Computed values

Crystal & Space group & Theory & Result \\
\hline
ordered Mg$_{0.5}$Cd$_{0.5}$O & P4/mmm, No. 123 & LDA & incompressibility 165 GPa \\
VCoRh & I4mm & r²SCAN & heat of formation -0.20 eV/atom \\